DFT results

DFT (PBEsol) gives In2AlGaS4 (P1) (remark: doubtful: the gap is so narrow that the bands may be inverted) a hole effective mass mh* harmonically averaged over directions of 0.470 mₑ.
r2SCAN+rVV10 shifted to the HSE06 gap gives Rb3KTl2I6 (C2/m) a RI (λ = 589 nm, ⊥ ab plane) of 1.96, a refractive index along the b axis at 589 nm of 1.97 and a refractive index at 589 nm for light polarized along a of 1.97.
r2SCAN+D3(BJ) predicts that NbSe2 (P63/mmc) has a ΔHf of -1.0 eV/atom.
r2SCAN + SOC gives holes in CaZn(SO4)2 (C2/m) a thermopower at 600 K for a doping level of 1e+18 cm⁻³ of 783 uV/K, a thermopower at 600 K for a doping level of 1e+19 cm⁻³ of 584 uV/K, a thermopower at 600 K for a doping level of 1e+20 cm⁻³ of 388 uV/K and a thermopower at 600 K for a doping level of 1e+21 cm⁻³ of 210 uV/K.
DFT (r2SCAN) predicts that Nb3Mo (Fm-3m) has a cell volume per atom of 17 Å³ per atom.
r2SCAN+U predicts that Mn3Fe(PO4)4 (Pm) has a ΔHf of -2.3 eV/atom.
DFT (r2SCAN) gives AuAlSn (P4/nmm) a ρλ figure of merit along the worst transport axis of 16.3 ×10⁻¹⁶ Ω m².
DFT (r2SCAN) gives Sc8Ni2Zn (C2/m) a scandium 3d density of states at the Fermi energy per eV per scandium atom of 0.88, a nickel 3d density of states at the Fermi energy per eV per nickel atom of 0.25 and a zinc 3d density of states at the Fermi energy per eV per zinc atom of 0.012.
hybrid DFT (HSE06) predicts that CaSnS2F (P4/nmm) has a calculated band gap of 0.0 eV.
r2SCAN with HSE06 band edges predicts that Al_Mg in Ag2MgSnS4 (P-42m) (remark: further charges may be stable) has an unpaired electron number in the q = +1 state of 0.00 and an unpaired electron number in the q = 0 state of 1.
DFT (r2SCAN) gives glassy (Al0.79B0.21)2O3 (remark: a learned potential made the glass) a static relative permittivity of 7.142.
DFT (r2SCAN) gives Fe2VSi (Fm-3m) a crystal density of 7.10 g/cm^3, a formation energy with respect to competing phases of -21 meV per atom, an atomisation energy per atom of 5.03 eV/atom and a N(EF) of 0.36 per eV per atom.
DFT (r2SCAN) gives Zr2CrIn (P4/mmm) a ρλ figure of merit along the worst transport axis of 31.6 ×10⁻¹⁶ Ω m² and a spin polarization of the current of -28 %.
DFT (r2SCAN) gives Nd2Be2SiO7 (P-421m) (T = 600 K) a cubic-to-harmonic force ratio in percent at classical thermal displacements of 20, a four-phonon percentage of the total scattering rate of heat-carrying phonons of 10 and an off-diagonal contribution to lattice thermal conductivity in percent of 18.
hybrid DFT (HSE06) predicts that SrMnFe3O7 (C2) has a ΔHf of -2.0 eV/atom.
DFT (r2SCAN) predicts that NiRhB (Fdd2) has an interband imaginary permittivity ε″ at 3 eV of 13 and an interband imaginary permittivity ε″ at 5 eV of 9.0.
hybrid DFT (HSE06) predicts that Li2AgNiCl6 (P1) has a calculated direct band gap of 1.40 eV.
PET-OMAD-S (machine-learned potential) gives Hf2PdCu (P4/mmm) a cell volume per atom of 17 Å³ per atom.
r2SCAN+U gives MgNiSi2O6 (C2/c) a mean on-site force constant Φii of Mg of 159 N/m, a mean on-site force constant Φii of Ni of 217 N/m, a mean on-site force constant Φii of Si of 724 N/m and a mean on-site force constant Φii of O of 330 N/m.
r2SCAN+rVV10 gives InCr2Te4 (Fd-3m) a Vzz(In) of 0.00 ×10²¹ V/m², a Vzz(Cr) of -0.77 ×10²¹ V/m², a η of the EFG at Cr of 0.00, a magnitude of e²qQ/h at the Cr site of 2.78 MHz, a highest nuclear quadrupole resonance frequency of chromium of 1.39 MHz and a Vzz(Te) of 24.5 ×10²¹ V/m².
r2SCAN+U+rVV10 predicts that CrBr2F2 (Cmmm) has a ΔHf of -1.8 eV/atom.
DFT (r2SCAN) gives BaInGa (P4/nmm) an unscreened free-carrier plasma energy ħω_p of 2.75 eV, a lowest bare plasma energy over all polarisations of 0.96 eV, an energy of the lowest-lying plasmon of 10.37 eV, a plasmonic quality factor −ε1/ε2 at 633 nm of 0.10, an opaque-surface solar absorptance α_sol of 42 % and a daylight transmission at 10 nm thickness of 17 %.
r2SCAN+U gives RbNi(SeO4)2 (R-3) a minimum Se–O interatomic distance of 1.62 angstrom, a minimum Ni–O interatomic distance of 1.96 angstrom and a minimum Rb–O interatomic distance of 3.00 angstrom.
MACE-MPA-0 (machine-learned potential) predicts that K2YO6I (Fm-3m) (+2% biaxial strain in the (001) plane) has a lowest zone-centre optic mode frequency (negative when imaginary) of 95.44 1/cm.
r2SCAN+rVV10 predicts that ScThI6 (P-31m) has an occupation n_3d per Sc atom of 1.7, a DOS-weighted average of E − E_VBM over occupied Sc 3d states of -2.38 eV, an occupation n_6d per Th atom of 2.4, an occupation n_5f per Th atom of 0.6, a DOS-weighted average of E − E_VBM over occupied Th 5f states of -2.42 eV and an occupation n_5p per I atom of 5.2.
r2SCAN+rVV10 predicts that SrTaCN (P4/nmm) has a crystal density of 7.66 g/cm^3, a formation energy with respect to competing phases of 14 meV per atom, an atomisation energy per atom of 6.65 eV/atom and a N(EF) of 0.08 per eV per atom.
DFT (PBE) gives rock-salt HfC (Fm-3m) a ΔHf of -0.9 eV/atom. In the lab, it shows a formation enthalpy of -1.13 eV/atom (NaCl type).
HSE06 + SOC gives free holes in InGeTe3 (P-31m) a maximum PF/τ at 300 K with a Seebeck coefficient of at least 100 μV/K in magnitude of 4.2 ×10¹⁰ W/(m K² s).
PET-OMAD-S (machine-learned potential) gives Pb3HgS3Se (R3m) a lowest zone-centre optic mode frequency (negative when imaginary) of 36.68 1/cm.
r2SCAN+rVV10 with HSE06 band edges gives Dy_Sr in Sr3In2P4 (Pnnm) (2a (0, 0, 0), allowed μi giving the lowest defect ΔHf) an E_form (EF at midgap) of 0.44 eV.
r2SCAN+U gives MgFeGe2O6 (P21/c) a Vzz(Mg) of -1.97 ×10²¹ V/m², a η of the EFG at Mg of 0.11, a magnitude of e²qQ/h at the Mg site of 9.48 MHz, a highest nuclear quadrupole resonance frequency of magnesium of 2.84 MHz, a Vzz(Fe) of 18.1 ×10²¹ V/m² and a η of the EFG at Fe of 0.04.
r2SCAN+rVV10 predicts that C13H17NO4 (P-1) has a Vzz(N) of -9.39 ×10²¹ V/m², a η of the EFG at N of 0.26, a magnitude of e²qQ/h at the N site of 4.64 MHz and a highest nuclear quadrupole resonance frequency of nitrogen of 3.79 MHz.